Computed values

crystal & space group & method & result \\
\hline
VO(PO4) & P4/nmm & r2SCAN meta-GGA & unit cell volume (Z = 2) 164.5 Å³ \\
MgAl$_2$P$_2$ & R$\bar{3}$m, rhombohedral & r2SCAN meta-GGA & volume of the conventional unit cell (hexagonal axes, Z = 3) 293.0 Å³ \\
Sn & Fm$\bar{3}$m, cubic & WC & cell volume V 106.3 Å³; number of atoms in the cell 4 \\
Mg$_4$RhAu$_3$ & Im$\bar{3}$m, cubic & DFT-LDA & unit cell volume 256.0 Å³; number of formula units Z 2 \\
ScAs & F-43m & DFT-LDA & volume of the conventional unit cell (Z = 4) 214.3 Å³ \\
CdInGaGeN$_4$ & I$\bar{4}$, tetragonal & r2SCAN meta-GGA & volume of the conventional unit cell (Z = 2) 210.9 Å³ \\
Cu$_2$AlGeS$_4$ & I$\bar{4}$2m, tetragonal & r2SCAN meta-GGA & unit cell volume 308.8 Å³; number of atoms in the cell 16 \\
CoRu$_{34}$O$_2$ & P$\bar{3}$m1, trigonal & r2SCAN meta-GGA & volume of the conventional unit cell 484.7 Å³; number of atoms in the cell 37; volume per atom 13.10 Å³ \\